DFT results

Formula, Symmetry, Method, Volume of the conventional unit cell (3 atoms) [Å³], Volume per atom [Å³]
LaPPt, P-6m2, TPSS, 63.23, 21.08